We ran PET-OMat-S (machine-learned potential) on ZnCdPt2 (space group No. 123) and found that its cell volume V is 64.30 Å³, its number of atoms in the cell is 4 and its volume per atom is 16.08 Å³. We ran r2SCAN+rVV10 on In2RbCsSb2Te2 (space group No. 14) and found that its volume of the unit cell (32 atoms) is 1322 Å³. When Ni6Zr2HfSc3 (space group No. 12) is calculated with HSE06, the volume of the conventional unit cell is 383.6 Å³, the number of formula units Z is 2 and the volume per atom is 15.98 Å³. When GeV2O4 (space group No. 227) is calculated with r2SCAN, the conventional cell volume (56 atoms) is 592.5 Å³. When SnNi3 (space group No. 59) is calculated with MACE-MPA-0 (machine-learned potential), the cell volume V (8 atoms) is 103.5 Å³ and the volume per atom is 12.93 Å³. When NiWP (space group No. 189) is calculated with PBEsol, the conventional cell volume is 108.5 Å³ and the number of formula units Z is 3. We ran r2SCAN+rVV10 on Sc2YTe3 (space group No. 194) and found that its cell volume V is 318.8 Å³ and its number of formula units Z is 2. When TiZrO4 (space group No. 164) is calculated with PBE, the unit-cell volume is 669.9 Å³ and the number of atoms in the cell is 24. We ran HSE06+D3(BJ) on Pt2HfTe6 (space group No. 148) (remark: doubtful: it relaxed to a cell whose proportions differ from the given one's by over 8%) and found that its unit cell volume (hexagonal axes, 27 atoms) is 690.9 Å³. When ScMo2Al2In2 (space group Imm2) is calculated with MACE-MPA-0 (machine-learned potential), the unit cell volume (Z = 2) is 259.6 Å³. When Al3Si9O3N13 (space group No. 6) is calculated with r2SCAN, the volume of the unit cell (28 atoms) is 298.8 Å³. We ran r2SCAN on MoBaS3 (space group No. 11) and found that its cell volume is 2086 Å³, its number of formula units Z is 16 and its volume per atom is 26.07 Å³. We ran BLYP on HfCu4Au (space group F-43m) and found that its conventional cell volume (Z = 4) is 354.8 Å³. We ran r2SCAN on Sc6ZnSe5 (space group C2/m) and found that its conventional cell volume is 491.0 Å³ and its number of atoms in the cell is 24. When Zr2MoGe2 (space group P4/mbm) is calculated with PBEsol, the cell volume V is 174.3 Å³ and the number of formula units Z is 2. We ran HSE06 on Al4Se3S2 (space group No. 12) and found that its volume of the conventional unit cell is 351.2 Å³ and its number of atoms in the cell is 18. We ran r2SCAN on MgZnS2 (space group Pmc21) and found that its cell volume is 168.5 Å³ and its number of formula units Z is 2. When Sc2Bi2SrO7 (space group No. 155) is calculated with PBEsol, the cell volume (hexagonal axes) is 664.9 Å³ and the number of atoms in the cell is 36. When TaSnS2 (space group No. 187) is calculated with r2SCAN, the unit cell volume is 84.00 Å³ and the number of atoms in the cell is 4. When WRu5 (space group P-62m) is calculated with HSE06, the unit cell volume (6 atoms) is 81.74 Å³. When BeSiO3 (space group No. 72) is calculated with HSE06, the cell volume is 424.4 Å³ and the number of formula units Z is 8. When CuNb4 (space group No. 69) is calculated with HSE06, the unit cell volume is 334.8 Å³ and the number of formula units Z is 4. We ran PBEsol on Y2CSe (space group No. 166) and found that its unit cell volume (hexagonal axes) is 233.0 Å³ and its number of formula units Z is 3. When hcp Y (space group P63/mmc) is calculated with PBEsol, the cell volume V is 62.72 Å³ and the number of atoms in the cell is 2. We ran HSE06 on V2Ni2O7 (space group No. 15) (remark: not the ground state) and found that its volume of the unit cell (Z = 4) is 583.5 Å³ and its volume per atom is 13.26 Å³. When N (space group No. 71) is calculated with r2SCAN+D3(BJ) (remark: doubtful: two programs disagree under rev-vdW-DF2), the unit-cell volume (4 atoms) is 77.87 Å³. We ran CHGNet 0.3.0 (machine-learned potential) on NaLaFeTaO6 (space group F-43m) and found that its conventional cell volume (40 atoms) is 501.4 Å³ and its volume per atom is 12.54 Å³. We ran PBEsol on Al6W2Mo (space group No. 21) and found that its unit cell volume (Z = 2) is 272.2 Å³. When Rb2TeSOF4 (space group No. 8) is calculated with r2SCAN+D4, the conventional cell volume (18 atoms) is 357.2 Å³. When LaSbS (space group No. 129) is calculated with rev-vdW-DF2, the conventional cell volume (Z = 2) is 157.1 Å³. When Hg3PtRb (space group No. 194) is calculated with r2SCAN+rVV10, the cell volume V (10 atoms) is 259.4 Å³ and the volume per atom is 25.94 Å³. We ran SevenNet-l3i5 (machine-learned potential) on In2Pt3 (space group No. 194) and found that its unit-cell volume (Z = 4) is 388.3 Å³ and its volume per atom is 19.42 Å³.